formula	symmetry	system	method	longest center-to-vertex distance in the Br coordination polyhedron [angstrom]	average Poisson strain [%]
Rb2ZrCl2Br4	C2/m	-1% uniaxial strain along [010]	r²SCAN	2.641	0.260